{"compound": "orthorhombic SrIn2O4", "space_group": "Pnma, no. 62", "system": "In vacancy defect (Vac_In), site 4c at 0.07 0.25 0.39", "method": "HSE06", "transition level above valence band (+1/-2) [eV]": 1.29, "transition level below conduction band (+1/-2) [eV]": 2.19, "transition level above valence band (-2/-3) [eV]": 1.87, "transition level below conduction band (-2/-3) [eV]": 1.61}
{"compound": "RbBS3", "space_group": "P21/c", "system": "As on S's site, site 4e at 0.43 0.68 0.67", "method": "HSE06", "transition level above valence band (+1/0) [eV]": 0.88, "transition level below conduction band (+1/0) [eV]": 2.59, "transition level above valence band (0/-1) [eV]": 1.45, "transition level below conduction band (0/-1) [eV]": 2.02}
{"compound": "orthorhombic Ca5Ga2Sb6", "space_group": "Pbam, no. 55", "system": "substitutional Te on the Sb site (Te_Sb), site 4h at 0.16 0.09 0.5", "method": "r2SCAN+rVV10 with HSE06 band edges", "transition level above valence band (+1/0) [eV]": 0.36, "transition level below conduction band (+1/0) [eV]": 0.01}
{"compound": "h-BN", "system": "substitutional S on the N site (S_N)", "method": "HSE06", "transition level above valence band (+1/0) [eV]": 3.98, "transition level below conduction band (+1/0) [eV]": 1.54, "transition level above valence band (0/-1) [eV]": 4.40, "transition level below conduction band (0/-1) [eV]": 1.12, "expt.": "BN (cubic, F-43m): defect level below the conduction band = 0.32 eV (single crystal, for S, donor, activation energy)"}
{"compound": "AgZn3InS5", "space_group": "P1", "system": "Li on Zn's site, site 1a at 0.5 0.34 0.01", "method": "HSE06", "remark": "further charges may be stable", "transition level above valence band (0/-1) [eV]": 0.12, "transition level below conduction band (0/-1) [eV]": 2.29}
{"compound": "monoclinic BaS2", "space_group": "C2/c, no. 15", "system": "Ba vacancy defect (Vac_Ba)", "method": "r2SCAN+rVV10 with HSE06 band edges", "remark": "further charges may be stable", "transition level above valence band (-1/-2) [eV]": 1.17, "transition level below conduction band (-1/-2) [eV]": 1.54}
{"compound": "tetragonal In2MoO6", "space_group": "P42/mnm, no. 136", "system": "In self-interstitial (In_i)", "method": "r2SCAN with HSE06 band edges", "remark": "further charges may be stable", "transition level above valence band (+3/+2) [eV]": 2.00, "transition level below conduction band (+3/+2) [eV]": 0.32}
{"compound": "hexagonal perovskite Ba5Ta4O15", "system": "O self-interstitial (O_i)", "method": "r2SCAN with HSE06 band edges", "transition level above valence band (+4/+3) [eV]": 0.40, "transition level below conduction band (+4/+3) [eV]": 4.12, "transition level below conduction band (+3/+2) [eV]": 3.86, "transition level above valence band (+2/+1) [eV]": 1.02, "transition level below conduction band (+2/+1) [eV]": 3.51}
{"compound": "GaN", "system": "interstitial H atom (H_i)", "method": "r2SCAN with HSE06 band edges", "transition level above valence band (+1/-1) [eV]": 2.68, "transition level below conduction band (+1/-1) [eV]": 0.52}
{"compound": "cubic Na3OCl", "space_group": "Pm-3m, no. 221", "system": "Cl-on-O antisite defect (Cl_O)", "method": "HSE06", "transition level above valence band (+1/0) [eV]": 3.56, "transition level below conduction band (+1/0) [eV]": 0.03}
{"compound": "orthorhombic CsLiHgS2", "space_group": "Cmme, no. 67", "system": "Li-on-Hg antisite defect (Li_Hg)", "method": "r2SCAN+rVV10 with HSE06 band edges", "transition level above valence band (+1/0) [eV]": 0.98, "transition level below conduction band (+1/0) [eV]": 2.51, "transition level above valence band (0/-1) [eV]": 1.11, "transition level below conduction band (0/-1) [eV]": 2.38}
{"compound": "monoclinic Ga2Te3", "space_group": "Cc, no. 9", "system": "substitutional Sm on the Ga site (Sm_Ga), site 4a at 0 0.09 0", "method": "r2SCAN+rVV10 with HSE06 band edges", "remark": "4f levels left out", "transition level above valence band (0/-2) [eV]": 1.21, "transition level below conduction band (0/-2) [eV]": 0.14}
{"compound": "Zn2VN3", "space_group": "Cmc21", "system": "V on Zn's site", "method": "HSE06", "remark": "further charges may be stable", "transition level above valence band (+3/+2) [eV]": 0.69, "transition level below conduction band (+3/+2) [eV]": 1.65, "transition level above valence band (+2/+1) [eV]": 1.37, "transition level below conduction band (+2/+1) [eV]": 0.97}
{"compound": "tetragonal Ba4SrO5", "space_group": "I4/m, no. 87", "system": "substitutional La on the Ba site (La_Ba)", "method": "HSE06", "transition level above valence band (+1/0) [eV]": 3.49, "transition level below conduction band (+1/0) [eV]": 0.00}
{"compound": "hexagonal MoTe2", "space_group": "P-6m2, no. 187", "system": "substitutional F on the Te site (F_Te), site 2h at 1/3 2/3 0.08", "method": "r2SCAN+rVV10 with HSE06 band edges", "transition level above valence band (+1/0) [eV]": 0.72, "transition level below conduction band (+1/0) [eV]": 0.56}
{"compound": "α-quartz GeO2", "system": "Hf–Hf defect pair (Hf_Ge–Hf_Ge)", "method": "HSE06", "transition level above valence band (+1/0) [eV]": 0.84, "transition level below conduction band (+1/0) [eV]": 4.63}
{"compound": "rhombohedral K8At5Br3", "space_group": "R-3m, no. 166", "system": "Br vacancy defect (Vac_Br)", "method": "HSE06", "remark": "further charges may be stable", "transition level above valence band (+1/0) [eV]": 3.14, "transition level below conduction band (+1/0) [eV]": 0.88}
{"compound": "orthorhombic BeSeO3·H2O", "space_group": "P212121, no. 19", "system": "substitutional Ga on the Be site (Ga_Be)", "method": "HSE06", "transition level above valence band (+1/-1) [eV]": 4.15, "transition level below conduction band (+1/-1) [eV]": 2.43}
{"compound": "wurtzite GaAs", "space_group": "P63mc, no. 186", "system": "substitutional O on the As site (O_As)", "method": "DD-RSH-CAM", "transition level above valence band (+1/-1) [eV]": 1.05, "transition level below conduction band (+1/-1) [eV]": 0.48}
{"compound": "BaW2TeO9", "space_group": "P21", "system": "W on Te's site", "method": "HSE06", "remark": "further charges may be stable", "transition level above valence band (+2/+1) [eV]": 3.18, "transition level below conduction band (+2/+1) [eV]": 1.43, "transition level above valence band (+1/0) [eV]": 3.54, "transition level below conduction band (+1/0) [eV]": 1.07, "transition level above valence band (0/-2) [eV]": 4.14}
{"compound": "rhombohedral ZnInGaO4", "space_group": "R3m, no. 160", "system": "substitutional N on the O site (N_O), site 3a at 0 0 0.1", "method": "HSE06", "transition level above valence band (0/-1) [eV]": 2.29, "transition level below conduction band (0/-1) [eV]": 0.74}
{"compound": "orthorhombic Li3P7", "space_group": "P212121, no. 19", "system": "substitutional O on the P site (O_P), site 4a at 0.03 0.93 0.23", "method": "DD-RSH-CAM", "remark": "further charges may be stable", "transition level above valence band (+1/-1) [eV]": 1.18, "transition level below conduction band (+1/-1) [eV]": 1.70}
{"compound": "Ca2Al2Sn2O9", "space_group": "Pbcn", "system": "La on Ca's site", "method": "HSE06", "remark": "further charges may be stable", "transition level above valence band (+1/0) [eV]": 4.78, "transition level below conduction band (+1/0) [eV]": 0.06}
{"compound": "orthorhombic In2Se3", "space_group": "Imm2, no. 44", "system": "Se-on-In antisite defect (Se_In)", "method": "HSE06", "transition level above valence band (+1/0) [eV]": 0.17, "transition level below conduction band (+1/0) [eV]": 0.96, "transition level above valence band (0/-1) [eV]": 0.36, "transition level below conduction band (0/-1) [eV]": 0.78}
{"compound": "BaZn3Sn4O12", "space_group": "Im-3", "system": "F on O's site", "method": "HSE06", "transition level above valence band (+1/0) [eV]": 2.95, "transition level below conduction band (+1/0) [eV]": 0.00}
{"compound": "cubic Ca6HfO8", "space_group": "Fm-3m, no. 225", "system": "O self-interstitial (O_i)", "method": "HSE06", "transition level above valence band (+1/0) [eV]": 0.91, "transition level below conduction band (+1/0) [eV]": 4.93, "transition level above valence band (0/-1) [eV]": 3.47, "transition level below conduction band (0/-1) [eV]": 2.38, "transition level above valence band (-1/-2) [eV]": 4.13, "transition level below conduction band (-1/-2) [eV]": 1.72}
{"compound": "Zr3O3N2", "space_group": "Cmcm", "system": "interstitial N", "method": "DD-RSH-CAM", "remark": "further charges may be stable", "transition level above valence band (+3/+1) [eV]": 1.76, "transition level below conduction band (+3/+1) [eV]": 3.06, "transition level above valence band (+1/0) [eV]": 2.12, "transition level below conduction band (+1/0) [eV]": 2.69, "transition level above valence band (0/-1) [eV]": 2.52, "transition level below conduction band (0/-1) [eV]": 2.29}
{"compound": "trigonal Cu2GaAlO4", "space_group": "P-3m1, no. 164", "system": "Ga-on-Cu antisite defect (Ga_Cu)", "method": "r2SCAN with HSE06 band edges", "remark": "further charges may be stable", "transition level above valence band (+2/+1) [eV]": 0.67, "transition level below conduction band (+2/+1) [eV]": 2.22, "transition level above valence band (+1/0) [eV]": 1.36, "transition level below conduction band (+1/0) [eV]": 1.52}
{"compound": "alpha-Al2O3", "space_group": "R-3c", "system": "C on Al's site next to a vacancy of Al", "method": "HSE06", "transition level above valence band (+3/+2) [eV]": 0.22, "transition level below conduction band (+3/+2) [eV]": 7.89, "transition level above valence band (+2/+1) [eV]": 0.75, "transition level below conduction band (+2/+1) [eV]": 7.35, "transition level above valence band (+1/0) [eV]": 1.10, "transition level below conduction band (+1/0) [eV]": 7.00}
{"compound": "triclinic CaHfTi2O7", "space_group": "P-1, no. 2", "system": "substitutional Co on the Hf site (Co_Hf), site 2i at 0.5 0.76 0.97", "method": "HSE06", "remark": "further charges may be stable", "transition level above valence band (+3/+2) [eV]": 0.66, "transition level below conduction band (+3/+2) [eV]": 3.98, "transition level above valence band (+2/-1) [eV]": 1.32, "transition level below conduction band (+2/-1) [eV]": 3.31, "transition level above valence band (-1/-2) [eV]": 1.75, "transition level below conduction band (-1/-2) [eV]": 2.88}
{"compound": "monoclinic Dy2OS2", "space_group": "P21/c, no. 14", "system": "substitutional Mg on the Dy site (Mg_Dy), site 4e at 0.08 0.14 0.32", "method": "DD-RSH-CAM", "remark": "further charges may be stable; 4f levels left out", "transition level above valence band (0/-1) [eV]": 0.45, "transition level below conduction band (0/-1) [eV]": 3.50}
{"compound": "ferroelectric orthorhombic HfO2", "system": "Sc–Sc defect pair (Sc_Hf–Sc_Hf)", "method": "PBE0", "remark": "the host may rearrange around Sc_Hf–Sc_Hf(+1)", "transition level above valence band (+1/0) [eV]": 0.91}